Computed values

- Zn3Mg3S2Te4 (P1, #1): LDA volume of the unit cell (12 atoms) 317.8 Å³, volume per atom 26.48 Å³
- Yb4SiSe3 (Fmmm, #69): r²SCAN volume of the unit cell (32 atoms) 789.3 Å³, volume per atom 24.67 Å³